Task: estimate the r2SCAN result for tetragonal Sr2ScMg3Sn4 [P-4m2, tetragonal].
Answer: CIE L* 74, CIE a* -1, CIELAB yellow-blue coordinate b* -2 and chroma (C*ab) 2

Task: estimate the r2SCAN result for monoclinic FeGeP6 [C2/m, monoclinic].
Answer: CIE L* 73, CIE a* 1, CIELAB yellow-blue coordinate b* -3 and chroma (C*ab) 3

Task: estimate the r2SCAN result for orthorhombic Sr2IrCuGa4 [Amm2, orthorhombic].
Answer: CIE L* 77, CIE a* 7, CIELAB yellow-blue coordinate b* 12 and chroma (C*ab) 14

Task: estimate the r2SCAN result for rhombohedral Sr2Rh3Ga [R-3m, rhombohedral].
Answer: CIE L* 81, CIE a* -3, CIELAB yellow-blue coordinate b* 7 and chroma (C*ab) 8

Task: estimate the r2SCAN+rVV10 result for trigonal PdPt3In2Te6 [P-3m1, trigonal].
Answer: CIE L* 80, CIE a* 0.00, CIELAB yellow-blue coordinate b* -2 and chroma (C*ab) 2

Q: What does r2SCAN give for tetragonal BaRhCuSb2 [P4/nmm, tetragonal]?
A: The CIE L* is 65, the CIE a* is 10, the CIELAB yellow-blue coordinate b* is 6 and the chroma (C*ab) is 11.

Task: estimate the r2SCAN result for NaZn13-type LaCo13.
Answer: CIE L* 80, CIE a* 3 and chroma (C*ab) 3

Task: estimate the r2SCAN result for monoclinic Zr6P5 [C2/m, monoclinic].
Answer: CIE L* 79, CIE a* 0.00, CIELAB yellow-blue coordinate b* 12 and chroma (C*ab) 12

Q: What does r2SCAN give for hexagonal La3CuAg2In3 [P-62m, hexagonal]?
A: The CIE L* is 80, the CIE a* is -1, the CIELAB yellow-blue coordinate b* is 6 and the chroma (C*ab) is 6.

Q: What does r2SCAN give for monoclinic Mg2CrTiN4 [P2/m, monoclinic]?
A: The CIE L* is 61, the CIE a* is -2, the CIELAB yellow-blue coordinate b* is -8 and the chroma (C*ab) is 8.

Task: estimate the r2SCAN result for La3AgIn2 [P4/mmm].
Answer: CIE L* 81, CIE a* 0.00, CIELAB yellow-blue coordinate b* 5 and chroma (C*ab) 5

Task: estimate the r2SCAN result for tetragonal LaCu2Ag2 [I4/mmm, tetragonal].
Answer: CIE L* 79, CIE a* 11, CIELAB yellow-blue coordinate b* 6 and chroma (C*ab) 12

Q: What does r2SCAN give for tetragonal SrRhGa6 [P4/mmm, tetragonal]?
A: The CIE L* is 81, the CIE a* is 3, the CIELAB yellow-blue coordinate b* is 5 and the chroma (C*ab) is 5.

Q: What does r2SCAN give for Sc2MgRh5Si2 [P4/mbm]?
A: The CIE L* is 77, the CIE a* is 3, the CIELAB yellow-blue coordinate b* is 11 and the chroma (C*ab) is 11.

Task: estimate the r2SCAN result for orthorhombic Mg14ZrCu [Amm2, orthorhombic].
Answer: CIE L* 91, CIE a* 1, CIELAB yellow-blue coordinate b* 0.00 and chroma (C*ab) 1

Task: estimate the r2SCAN+rVV10 result for SnSbAs [P3m1].
Answer: CIE L* 96, CIE a* 0.00, CIELAB yellow-blue coordinate b* 0.00 and chroma (C*ab) 0.00